Calculated properties

* Ba2CuGe3Pt4 (#115): r2SCAN meta-GGA energy above hull 67 meV/atom, cohesive energy 4.95 eV/atom, states at Fermi level 0.51 per eV per atom, unenhanced Sommerfeld coefficient 12.1 mJ/(mol K²), density 10.79 g/cm³, formation energy with spin-orbit coupling -0.691 eV/atom
* lanthanum tantalate (LaTaO4) (#15): r2SCAN meta-GGA isochoric heat capacity (50 K) 21.6 J/(mol K), isochoric heat capacity (100 K) 54.0 J/(mol K), isochoric heat capacity (200 K) 94.8 J/(mol K), isochoric heat capacity (298 K) 116.4 J/(mol K), isochoric heat capacity (600 K) 139.2 J/(mol K), isochoric heat capacity (1000 K) 145.8 J/(mol K)
* Pd7SbTe2 (#139): r2SCAN meta-GGA energy above hull 75 meV/atom, cohesive energy 3.88 eV/atom, states at Fermi level 0.50 per eV per atom, unenhanced Sommerfeld coefficient 11.8 mJ/(mol K²), density 10.05 g/cm³, formation energy with spin-orbit coupling -0.290 eV/atom
* Bi8CoRh2Zn (#139): PBEsol+DMFT electronic heat capacity coefficient γ 18.84 mJ/(mol K²)
* CaCoH4 (Cmcm): r2SCAN meta-GGA energy above hull 44 meV/atom, cohesive energy 3.12 eV/atom, states at Fermi level 0.10 per eV per atom, unenhanced Sommerfeld coefficient 1.44 mJ/(mol K²), density 3.39 g/cm³
* BZr2 (#166): r2SCAN meta-GGA energy above hull 32 meV/atom, cohesive energy 6.36 eV/atom, states at Fermi level 0.53 per eV per atom, unenhanced Sommerfeld coefficient 3.78 mJ/(mol K²), density 6.28 g/cm³
* CuNb (#123): PBEsol+DMFT electronic heat capacity coefficient γ 4.408 mJ/(mol K²)
* CN2NbTi2 (#139), (001) surface, 12.8 Å slab: PBEsol+DMFT electronic heat capacity coefficient γ 5.124 mJ/(mol K²)
* Ca2IrSi3 (#69): r2SCAN meta-GGA energy above hull 76 meV/atom, cohesive energy 4.89 eV/atom, states at Fermi level 0.47 per eV per atom, unenhanced Sommerfeld coefficient 6.60 mJ/(mol K²), density 4.73 g/cm³, formation energy with spin-orbit coupling -0.669 eV/atom
* N5OPSi3 (#7): first-order quasi-harmonic phonons in HSE06 (with r2SCAN's k-mesh correction) Reuss bulk modulus at 300 K by HSE06 145.2 GPa, mean linear thermal expansion from 300 to 1000 K by HSE06 2.0 10⁻⁶/K, mean linear thermal expansion at 300 K by HSE06 0.6 10⁻⁶/K, mean Grüneisen parameter at 300 K by HSE06 0.13, heat capacity at constant pressure at 300 K by HSE06 134 J/(mol K), thermal pressure coefficient at 300 K by HSE06 0.26 MPa/K
* Cu3Sb with Bi substituted for 1 of the 6 Sb atoms: r2SCAN meta-GGA volume change on forming from the elements -10.7 %, heat of formation 0.120 eV/atom, energy above competing phases 0.12 eV/atom
* InTe6Tl9 (#87): r2SCAN+rVV10 energy above hull 6 meV/atom, cohesive energy 2.80 eV/atom, states at Fermi level 0.016 per eV per atom, unenhanced Sommerfeld coefficient 0.6 mJ/(mol K²), density 8.91 g/cm³, formation energy with spin-orbit coupling -0.313 eV/atom
* N3Ru2Zr (#123): PBEsol+DMFT electronic heat capacity coefficient γ 17.358 mJ/(mol K²)
* h-zirconium ruthenium phosphide (ZrRuP): PBEsol+DMFT electronic heat capacity coefficient γ 6.237 mJ/(mol K²)
* Se3Sn2Te (#6): r2SCAN+rVV10 isochoric heat capacity (50 K) 62.4 J/(mol K), isochoric heat capacity (100 K) 112.8 J/(mol K), isochoric heat capacity (200 K) 138.6 J/(mol K), isochoric heat capacity (298 K) 144.6 J/(mol K), isochoric heat capacity (600 K) 148.2 J/(mol K), isochoric heat capacity (1000 K) 149.4 J/(mol K)
* LiMnPO4 (Pnma): r2SCAN+U isochoric heat capacity (50 K) 15.4 J/(mol K), isochoric heat capacity (100 K) 49.7 J/(mol K), isochoric heat capacity (200 K) 95.2 J/(mol K), isochoric heat capacity (298 K) 120.4 J/(mol K), isochoric heat capacity (600 K) 154.0 J/(mol K), isochoric heat capacity (1000 K) 166.6 J/(mol K)
* Al9Pd4Y11 (#65): r2SCAN meta-GGA energy above hull 13 meV/atom, cohesive energy 4.57 eV/atom, states at Fermi level 0.46 per eV per atom, unenhanced Sommerfeld coefficient 25.9 mJ/(mol K²), density 5.04 g/cm³
* TiNi2Pt2 (P2/m), 1 + 1 superlattice: PBEsol+DMFT electronic heat capacity coefficient γ 27.215 mJ/(mol K²)
* Ru-1212 (Ru-1212) (Sr2GdCu2RuO8) (#127): r2SCAN+U energy above hull 15 meV/atom, states at Fermi level 0.06 per eV per atom, unenhanced Sommerfeld coefficient 1.8 mJ/(mol K²), density 6.71 g/cm³
* L12 Ni3Pt, (001) biaxial strain, ε_∥ = +1.5%, ε_⊥ = 0: PBEsol+DMFT electronic heat capacity coefficient γ 45.48 mJ/(mol K²)
* Sn3V12W (#47): r2SCAN meta-GGA energy above hull 32 meV/atom, cohesive energy 4.70 eV/atom, states at Fermi level 1.04 per eV per atom, unenhanced Sommerfeld coefficient 39.2 mJ/(mol K²), density 8.04 g/cm³, formation energy with spin-orbit coupling -0.089 eV/atom
* Be2F5Rb (#5): r2SCAN meta-GGA isochoric heat capacity (50 K) 42.4 J/(mol K), isochoric heat capacity (100 K) 76.8 J/(mol K), isochoric heat capacity (200 K) 120.0 J/(mol K), isochoric heat capacity (298 K) 145.6 J/(mol K), isochoric heat capacity (600 K) 180.0 J/(mol K), isochoric heat capacity (1000 K) 192.0 J/(mol K)
* CmTc2O8 (#164): r2SCAN+rVV10 energy above hull 0.0 meV/atom, cohesive energy 5.62 eV/atom, states at Fermi level 0.39 per eV per atom, unenhanced Sommerfeld coefficient 1.11 ×10⁻⁴ k_B/K per atom, density 5.65 g/cm³, net moment 8 μB per formula unit
* Ga5HfIr (#123): r2SCAN meta-GGA energy above hull 19 meV/atom, cohesive energy 4.39 eV/atom, states at Fermi level 0.33 per eV per atom, unenhanced Sommerfeld coefficient 5.39 mJ/(mol K²), density 10.13 g/cm³, formation energy with spin-orbit coupling -0.432 eV/atom